Simulation summary

crystal, symmetry, theory, remark, result
CCl3F3Si, "C2/m, No. 12", HSE06+D3, -, volume of the unit cell (Z = 4) 704.7 Å³
titanium orthosilicate, "C2, No. 5", GGA-PBE, -, volume of the unit cell 505.6 Å³; number of atoms in the cell 24
Rb2MgBr4 (rubidium magnesium bromide), "P21/m, No. 11", r2SCAN+rVV10, -, volume of the unit cell (14 atoms) 496.4 Å³; volume per atom 35.46 Å³
Sr3SnOSe4, "Pmc21, No. 26", r²SCAN, -, volume of the unit cell 980.6 Å³; number of formula units Z 4; volume per atom 27.24 Å³
intermetallic LaIn, "Imma, No. 74", optB88-vdW, -, volume of the unit cell 247.1 Å³; number of atoms in the cell 8
ZrP2O6F2, "P-3m1, No. 164", r2SCAN+D3(BJ), -, volume of the unit cell (Z = 1) 149.9 Å³; volume per atom 13.63 Å³
SrCa5Te6 (strontium calcium telluride), "C2/m, No. 12", PET-OMat-S (machine-learned potential), -, volume of the unit cell (24 atoms) 807.2 Å³
CsCo3O6 (cesium cobalt oxide), "P-31m, No. 162", r²SCAN, -, volume of the unit cell (10 atoms) 143.8 Å³
Ag3AsSe3, "R3c, No. 161", SCAN, -, volume of the unit cell (hexagonal axes) 991.1 Å³; number of atoms in the cell 42
Ca2Mg2SiGe5, Pm, GGA-PBEsol, -, volume of the unit cell 236.8 Å³; number of atoms in the cell 10; volume per atom 23.68 Å³
BaPbO2 (barium lead oxide), "P4/mmm, No. 123", PBEsol+D3(BJ), -, volume of the unit cell (4 atoms) 74.55 Å³
intermetallic ThAu2Cd, "Fm-3m, No. 225", r²SCAN, -, volume of the unit cell (Z = 4) 359.8 Å³
HfSiC2, P3m1, MACE-MPA-0 (machine-learned potential), doubtful: it relaxed to a cell whose proportions differ from the given one's by over 8%, volume of the unit cell (4 atoms) 52.10 Å³; volume per atom 13.02 Å³
Cu2ZnSnSe4, I-42m, PET-OMat-S (machine-learned potential), -, volume of the unit cell (16 atoms) 381.8 Å³
MoVS4 (molybdenum vanadium sulfide), "P-6m2, No. 187", rev-vdW-DF2, -, volume of the unit cell (Z = 1) 104.6 Å³
aluminum oxide, "R3m, No. 160", PBE+D4, -, "volume of the unit cell (hexagonal axes, 15 atoms) 136.4 Å³"
Zn2HfO4 (zinc hafnium oxide), "Imma, No. 74", r²SCAN, -, volume of the unit cell 328.5 Å³; number of atoms in the cell 28
ordered W0.2Mo0.8Se2, "Cm, No. 8", rVV10, -, volume of the unit cell (30 atoms) 639.5 Å³
HP-bismuth(III) oxide, "P31c, No. 159", r2SCAN+rVV10, -, volume of the unit cell (Z = 4) 309.8 Å³
Ti6HfTa2In3, Cmmm, r²SCAN, -, volume of the unit cell (24 atoms) 447.1 Å³; volume per atom 18.63 Å³
intermetallic SrMg6Zn4, "P-6m2, No. 187", HSEsol, -, volume of the unit cell (Z = 1) 232.9 Å³
KGeF2Cl, "P21/m, No. 11", optB88-vdW, -, volume of the unit cell (10 atoms) 207.7 Å³
AgScP2O7, "P21/c, No. 14", r²SCAN, -, volume of the unit cell (Z = 4) 561.0 Å³
LaSc2NbS6, R-3m, r2SCAN+rVV10, -, "volume of the unit cell (hexagonal axes, Z = 3) 642.9 Å³"